r²SCAN run on Co2NTa4 (space group Fd-3m, no. 227) finished: relative volume increase due to zero-point motion = 0.32 % of volume, equilibrium volume at 300 K = 13.86 Å³/atom, crystal density (300 K) = 14.65 g/cc, static-lattice bulk modulus = 257 GPa, B(0 K) = 254 GPa, B(300 K) = 251 GPa